Calculated properties

* Ti2Al3 (space group P4/m, no. 83): DFT (r2SCAN) reflectivity at 450 nm 51 %, reflectivity at 550 nm 52 %, reflectivity at 633 nm 53 %, reflectivity at 650 nm 53 %
* TaNb6Sb (space group Pm-3, no. 200): DFT (r2SCAN) reflectivity at 450 nm 58 %, reflectivity at 550 nm 59 %, reflectivity at 633 nm 62 %, reflectivity at 650 nm 62 %